DFT results

VNbTi2Si8 in No. 21 by MACE-MPA-0 (machine-learned potential) → volume of the unit cell 333.4 Å³, number of atoms in the cell 24
TaHf2Ge6 in No. 21 by PET-OMAD-S (machine-learned potential) → volume of the unit cell (18 atoms) 301.4 Å³, volume per atom 16.75 Å³
YSF in No. 62 by r2SCAN+D3(BJ)+SOC → volume of the unit cell (Z = 4) 228.1 Å³, volume per atom 19.01 Å³
TaNb2HfC4 in No. 10 by HSE06 → volume of the unit cell 90.71 Å³, number of formula units Z 1
Sn2Pb2TeS3 in No. 123 by PBEsol → volume of the unit cell 214.7 Å³, number of atoms in the cell 8
La6Co2Ag in Immm by r²SCAN → volume of the unit cell 1024 Å³, number of formula units Z 4
Pr7Ni3 in P63mc by r²SCAN → volume of the unit cell (Z = 2) 554.4 Å³, volume per atom 27.72 Å³
LaYSc2O6 in R3 by PBEsol → volume of the unit cell (hexagonal axes) 427.8 Å³, number of atoms in the cell 30
Mo2PbK2O8 in No. 166 by PBEsol → volume of the unit cell (hexagonal axes) 641.7 Å³, number of formula units Z 3
KSc2FeO6 in R-3 by CHGNet 0.3.0+D3(BJ) (machine-learned potential) → volume of the unit cell (hexagonal axes, 30 atoms) 392.9 Å³
InBPSb in No. 25 by PBEsol → volume of the unit cell 84.43 Å³, number of atoms in the cell 4
Au3CuNbAs3 in No. 12 by r2SCAN+rVV10 → volume of the unit cell 2758 Å³, number of atoms in the cell 160
SnGeSSe in No. 160 by vdW-DF-cx (remark: doubtful: it relaxed to a cell whose proportions differ from the given one's by over 8%) → volume of the unit cell (hexagonal axes, 12 atoms) 278.1 Å³
LuFeSn3Ge in Cmmm by PBE → volume of the unit cell (24 atoms) 531.8 Å³
Sn2Rh4YCa in No. 187 by PBEsol → volume of the unit cell 153.5 Å³, number of atoms in the cell 8
Sn4AgFe6 in No. 166 by PET-OMat-S (machine-learned potential) → volume of the unit cell (hexagonal axes) 539.5 Å³, number of formula units Z 3, volume per atom 16.35 Å³
Fe6ZnGe6 in P6/mmm by r²SCAN → volume of the unit cell 180.4 Å³, number of atoms in the cell 13
NiCoIr2 in No. 119 by MACE-MPA-0 (machine-learned potential) → volume of the unit cell (8 atoms) 102.6 Å³
CoPbCl4 in No. 122 by r2SCAN+U+rVV10 → volume of the unit cell 653.5 Å³, number of formula units Z 4, volume per atom 27.23 Å³
Cr5Po2Te6 in No. 164 by r²SCAN → volume of the unit cell 342.9 Å³, number of formula units Z 1
Pb3Au in No. 121 by r²SCAN → volume of the unit cell 880.0 Å³, number of atoms in the cell 32, volume per atom 27.50 Å³
Fe2CoPt in P2/m by PBE → volume of the unit cell 51.28 Å³, number of atoms in the cell 4
Al3Ir3Zr2HfMg3 in No. 44 by PBE0 → volume of the unit cell 392.6 Å³, number of formula units Z 2
VWTiC3 in No. 156 by HSE06 → volume of the unit cell (6 atoms) 57.63 Å³